r2SCAN run on hexagonal Sc10Si3As3 (space group P-62m, #189) finished: E_hull = 0.0 meV per atom, cohesive energy per atom = 4.96 eV/atom, D(E_F) = 0.63 per eV per atom, unenhanced Sommerfeld coefficient γ = 23.7 mJ/(mol K²), ρ_calc = 4.04 g/cm^3
r2SCAN run on HfFe8Al3 (space group P3m1) finished: E_hull = 116 meV per atom, cohesive energy per atom = 4.66 eV/atom, D(E_F) = 0.49 per eV per atom, unenhanced Sommerfeld coefficient γ = 13.8 mJ/(mol K²), ρ_calc = 7.43 g/cm^3, E_form (SOC) = -0.119 eV/atom
r2SCAN run on tetragonal intermetallic VMn2Co5 (space group I4/mmm, #139) finished: E_hull = 39 meV per atom, cohesive energy per atom = 4.47 eV/atom, D(E_F) = 0.62 per eV per atom, unenhanced Sommerfeld coefficient γ = 11.76 mJ/(mol K²), ρ_calc = 8.01 g/cm^3
r2SCAN run on rhombohedral intermetallic BaLa2Ir (space group R-3m, #166) finished: E_hull = 28 meV per atom, cohesive energy per atom = 4.74 eV/atom, D(E_F) = 0.72 per eV per atom, unenhanced Sommerfeld coefficient γ = 6.76 mJ/(mol K²), ρ_calc = 6.08 g/cm^3, E_form (SOC) = -0.463 eV/atom